Compound	Symmetry	Case	Method	Remark	Result
ordered Cs0.8Rb0.2Au	I4/m, tetragonal	-	HISS	-	HISS-predicted energy gap 2.50 eV; calculated smallest vertical gap relative to the band gap Eg, both from HISS 0.00 eV
Li2BaMg2Si2	R-3m, rhombohedral	holes	HSE06 + SOC	-	peak thermoelectric power factor per relaxation time at 300 K 7.0 ×10¹⁰ W/(m K² s); peak thermoelectric power factor per relaxation time at 600 K 15 ×10¹⁰ W/(m K² s); peak thermoelectric power factor per relaxation time at 900 K 27 ×10¹⁰ W/(m K² s)
Ag2In	C2/c, monoclinic	-	PBEsol	-	lattice parameter a 8.816 angstrom; lattice parameter b 5.153 angstrom; cell length c 5.706 angstrom; crystallographic density Dx 10.02 g/cm^3; mean nearest-neighbour distance 2.897 angstrom; β (conventional cell) 122.2 degrees
KNaTl2I4	P2/m, monoclinic	-	r²SCAN shifted to the HSE06 gap + SOC	-	refractive index for 589 nm light polarised parallel to the b-axis 2.20; n(589 nm) at 3° from the a axis 2.21; n (λ = 589 nm, E nearly ⊥ ab) 2.24
monoclinic copper(II) fluoride	-	T/K = 300	r²SCAN	-	lattice thermal conductivity κL of an individual 100 nm crystallite along the a axis 4.2 W m⁻¹ K⁻¹; intragranular κ_lat along the b axis (grain size 100 nm) 5.1 W m⁻¹ K⁻¹; phonon thermal conductivity in the c direction inside one 100 nm grain 8.7 W m⁻¹ K⁻¹
CoScTe	F-43m, cubic	-	PBEsol	-	incompressibility 125 GPa
AgCu2F5	P21/m, monoclinic	-	r²SCAN+U	-	electron occupation of the 4d subshell per silver atom 9.9; DOS-weighted average of E − E_VBM over occupied Ag 4d states -0.45 eV; electron occupation of the 3d subshell per copper atom 9.1; DOS-weighted average of E − E_VBM over occupied Cu 3d states -3.41 eV; electron occupation of the 2p subshell per fluorine atom 5.7; DOS-weighted average of E − E_VBM over occupied F 2p states -3.65 eV
LiCuCl4	P21/c, monoclinic	-	r²SCAN+rVV10	-	formation enthalpy -1.10 eV/atom
MgSn(BO3)2	R-3	N on O's site, in the growth that favours it most	r²SCAN with HSE06 band edges	-	defect formation energy ΔHD,q (q = +3, EF = EV) 0.02 eV; defect formation energy ΔHD,q (q = +2, EF = EV) 0.31 eV; defect formation energy ΔHD,q (q = +1, EF = EV) 1.40 eV; defect formation energy ΔHD,q (q = 0, EF = EV) 2.84 eV; defect formation energy ΔHD,q (q = -1, EF = EV) 6.15 eV
hexagonal Ta4AlC3(0001)/monoclinic La2Si2O7(011)	-	-	r²SCAN+rVV10	-	shortest interfacial contact distance 2.23 angstrom; interfacial dipole 2.87 eV
Y2O2ClI	P4mm	on the lattice of La2O2ClI	HSE12s	-	calculated VBM–CBM gap 4.38 eV
Ba3Fe10SnO20	C2/m, monoclinic	-	HSE06	-	maximum magnitude of the atomic-sphere moment μ(Fe) 4.02 μB
cubic rubidium hexaiodostannate	-	conduction-band electrons	r²SCAN + SOC	The undoped crystal's own electrons and holes change the coefficient by 10 μV/K or more up to 10¹⁸ per cm³ at 300 K, up to 10¹⁹ at 600 K and up to 10¹⁹ at 900 K, and the second set's often at heavier doping and lower temperature too. Those values hang on the gap, and on giving electrons and holes the same relaxation time. r2SCAN usually makes a gap too narrow. HSE06 gives these bands a gap of 0.56 eV	peak thermoelectric power factor per relaxation time at 300 K 1.9 ×10¹⁰ W/(m K² s); peak thermoelectric power factor per relaxation time at 600 K 5.1 ×10¹⁰ W/(m K² s); peak thermoelectric power factor per relaxation time at 900 K 8.9 ×10¹⁰ W/(m K² s)
Pt5Au	P4/mmm, tetragonal	(001)-plane biaxial strain: -1.2%	BEEF-vdW	-	N(E) within ~0.2 eV of EF 1.522 states/eV per atom; average of the two in-plane principal stresses (tension taken as positive) -2.119 GPa
RbPbF3	Pnma	-	HSE06	-	formation enthalpy -2.54 eV/atom
Mg3MoN4	P-43m, cubic	-	HSE06	-	calculated VBM–CBM gap 3.60 eV
AuPbTeF	P4/nmm	at 6 GPa	HSE12s	-	calculated VBM–CBM gap 0.87 eV
LuAu2GaS4	I-4	-	r²SCAN	-	lowest Γ-point phonon frequency excluding acoustic modes (imaginary reported as negative) -42.47 cm⁻¹
TiNb5C6	C2/m, monoclinic	-	r²SCAN	-	incompressibility 304 GPa
ordered Sr0.5Ca0.5Cu	R3m, rhombohedral	-	r²SCAN+rVV10	-	incompressibility 29 GPa
AuSn4	-	slab cut parallel to the (001) plane, thickness ≈ 10 Å, In substituted for the outermost Sn	r²SCAN	-	work function 3.92 eV
K2GaAs2	P21/c, monoclinic	-	HSE06	-	calculated VBM–CBM gap 1.81 eV
B6P	R-3m	at 600 K	r²SCAN	-	ω at 50% κph accumulation 172 cm⁻¹; ω at 90% κph accumulation 389 cm⁻¹
La2Cu2Ag	Cmmm, orthorhombic	-	r²SCAN	-	real part ε1 of the complex permittivity for 633 nm light -9.5; ε2 at 633 nm 9.7